InZn3N3 in No. 137 | r2SCAN meta-GGA | magnetic moment: 0.00 μB/formula unit
WB2O6 in No. 8 | GGA-PBEsol | magnetic moment: 0.00 μB per formula unit
purple bronze Mo6TlO17 | r2SCAN meta-GGA | magnetic moment: 0.00 μB per formula unit
ReMoRbAs2 in No. 38 | r2SCAN meta-GGA | magnetic moment: 0.00 μB per formula unit